We ran DFT (r2SCAN) on a N<sub>2</sub>SrZr(10-14) slab in R-3m and found that its surface energy is 0.78 J/m². We ran DFT (r2SCAN) on the (112) surface of SnGe4O10 in P-1 and found that its surface energy is 1.17 J/m².